Crystal, Symmetry, System, Method, Remark, Result
Ga2Ir2Co2MnTi, "P-4m2, #115", -, DFT (r2SCAN), -, "sizes of spin moments (with spin-orbit coupling, Ti) 0.31 μB; sizes of spin moments (with spin-orbit coupling, Mn) 3.38 μB; sizes of spin moments (with spin-orbit coupling, Co) 1.27 μB; net spin moment (with spin-orbit coupling) 5.16 μB per formula unit"
Tl2BiCuCl6, I4mm, -, r2SCAN+rVV10, -, distance to the next valence band 0.29 eV
keutschite (Cu2AgAsS4), -, -, DFT (r2SCAN), -, field gradient Vzz (Ag) 7.14 ×10²¹ V/m²; field gradient's asymmetry (Ag) 0.00; field gradient Vzz (Cu) -0.60 ×10²¹ V/m²; field gradient's asymmetry (Cu) 0.00; quadrupole coupling size (Cu) 3.18 MHz; highest NQR line (Cu) 1.59 MHz
PdAg3YO4, "Pnma, #62", -, DFT (r2SCAN), -, energy of formation -1.26 eV per atom
Hf2ZrSSe5, "P3m1, #156", -, DFT-LDA, -, computed smallest direct gap 1.017 eV
WTi5Sb2, "P-4m2, #115", -, DFT (PBEsol), -, density 8.235 g/cm³; mean distance to the nearest neighbour 2.611 Å; lattice constant a 5.097 Å; lattice constant c 5.175 Å; mean distance from the W site to its 14 nearest neighbours 2.963 Å
V3ZnO8, "Iba2, #45", -, PBEsol+DMFT at 600 K, -, "magnetic ions' share of the states at the poorer edge of the gap by DMFT, taken as 0 if there is no gap or a wide band sets it 23 %"
Y6AsN2S2, C2/m, -, DFT (r2SCAN), -, states at the Fermi level per eV per atom of its element (Y 4d) 0.59; states at the Fermi level per eV per atom of its element (As 4s) 0.002; states at the Fermi level per eV per atom of its element (As 4p) 0.083; states at the Fermi level per eV per atom of its element (N 2p) 0.086; states at the Fermi level per eV per atom of its element (S 3p) 0.054
ZnPt2, "P2/m, #10", -, DFT (r2SCAN), -, interband ε2 (0.5 eV) 79; interband ε2 (0.75 eV) 44; interband ε2 (1 eV) 33; interband ε2 (1.25 eV) 25; interband ε2 (1.5 eV) 23; interband ε2 (2 eV) 19
Nb2CuSe4S2, "C2/m, #12", -, r2SCAN+rVV10, "metallic, and in good metals electrons carry most of the heat", bulk over shear modulus 2.09; longitudinal sound speed 3.50 km/s; transverse sound speed 1.89 km/s; mean sound speed 2.11 km/s; Debye temperature 228 K; minimum lattice thermal conductivity 0.53 W/(m K)
Ga8Cu3Mo2(100) slab, "I-43d, #220", "top layer a half layer of Cu, then Mo2Cu", DFT (r2SCAN), -, tensile surface stress averaged over directions 0.9 N/m
Zn2Ir3Fe, "Cmmm, #65", -, DFT (r2SCAN), -, resistivity times mean free path along worst axis 25.4 ×10⁻¹⁶ Ω m²
VFe2Co, F-43m, -, DFT (r2SCAN), -, site moments (V) -0.80 μB; site moments (Co) 1.74 μB
NbCuNa2S4, "I-42m, #121", -, HSEsol, -, lowest optical phonon at the zone centre (negative if imaginary) 62.95 cm⁻¹
Hf6PtSe2, P-62m, "(10-10) surface, 6.4 Å film", r2SCAN+SOC, -, density of states within about 0.2 eV of the Fermi level 0.951 states/eV per atom
BiCaCsBr6, "P-31c, #163", -, r2SCAN0, doubtful: it includes the strain energy of another functional's geometry, energy relative to the P312 order -0.004 meV/atom
D019 Ti3Sn, P63/mmc, "Mn substituting for Sn, 16.7% Mn", PBEsol+DMFT, -, largest lasting moment of a d shell in the paramagnet 3.259 μB; largest instantaneous moment of a d shell 3.497 μB
alpha-magnesium pyrovanadate(010) slab, "P21/c, #14", "top layer O (out of MgO5), then V, O, MgO4 (out of MgO5) and Mg, from the bulk band edges", DFT (r2SCAN), -, surface ionization energy 8.58 eV
rutile NbO2, P42/mnm, -, DFT (r2SCAN), -, Young's modulus 268 GPa
Ir2Mg2Si, "P4/mbm, #127", -, DFT (r2SCAN), -, permittivity at 633 nm (ε1) 12; permittivity at 633 nm (ε2) 9.7
Pa6CBr15, "Im-3m, #229", -, r2SCAN+rVV10, -, site moments (C) -0.04 μB
FeIr3, P63/mmc, -, DFT (r2SCAN), -, volume 13.8 Å³ per atom
antimony(III) oxide fluoride, "Pnma, #62", -, r2SCAN+rVV10, -, density 6.03 g/cm³
Ba2BiSbO6 (0001) [R-3]/MoTe2 (0001) [P63/mmc] heterointerface, -, -, r2SCAN+rVV10 with HSE06 band edges, -, valence offset (film less substrate) 0.765 eV; conduction offset (film less substrate) 2.26 eV
C14H18Br2N2O2, "P21/c, #14", -, r2SCAN+rVV10, -, field gradient Vzz (O) -15.6 ×10²¹ V/m²; field gradient's asymmetry (O) 0.21; quadrupole coupling size (O) 9.65 MHz; highest NQR line (O) 2.87 MHz; field gradient Vzz (N) -6.94 ×10²¹ V/m²; field gradient's asymmetry (N) 0.36
GaBaN, "C2/m, #12", -, DFT (r2SCAN), -, volume 23.6 Å³ per atom
RbFr2AsI6, "Fm-3m, #225", -, r2SCAN+SOC, -, valence spin splitting 0.00 meV; valence spin splitting coefficient α 0.00 eV Å; conduction spin splitting 0.00 meV; conduction spin splitting coefficient α 0.00 eV Å
CHF2KO4S2, "P21/c, #14", -, r2SCAN and r2SCAN+rVV10, -, electronic permittivity 2.35; ionic permittivity 2.18; refractive index 1.53; birefringence 0.134; reflectance below the gap 0.044; electronic polarisability 11.0 Å³ per formula unit
La3Ta2N6, I4/mmm, -, PBEsol+DMFT at 600 K, -, "magnetic ions' share of the states at the poorer edge of the gap by DMFT, taken as 0 if there is no gap or a wide band sets it 0.00 %"
U3MnK4S12, "Im-3m, #229", -, r2SCAN+rVV10, -, computed band gap with spin-orbit coupling 0.20 eV
Cu6SnWS8, F-43m, W on Sn's site, r2SCAN with HSE06 band edges, further charges may be stable, transition level above valence band (+2/+1) 0.60 eV; transition level below conduction band (+2/+1) 1.00 eV; transition level above valence band (+1/0) 0.98 eV; transition level below conduction band (+1/0) 0.62 eV
BeZn2S3, Imm2, -, PET-OMAD-S (machine-learned potential), -, shear modulus (Hill average) 41.64 GPa; Young's modulus (Hill average) 106.6 GPa; Poisson's ratio (Hill average) 0.280; longitudinal speed of sound in a polycrystal 6.026 km/s; transverse speed of sound in a polycrystal 3.329 km/s; elastic Debye temperature 426.4 K